BaZrB₂S₆ (R3̄, rhombohedral); r²SCAN+rVV10; magnetic moment: 0.00 μB per formula unit
potassium copper manganese fluoride (K₂CuMnF₆) (Fmmm, orthorhombic); r²SCAN+U; magnetic moment: 0.00 μB/formula unit
YSiS (P4/nmm, tetragonal); r²SCAN; total magnetic moment: 0.00 μB/formula unit
Ba2BiO3I (R3); r²SCANh; net magnetic moment: 0.00 μB per formula unit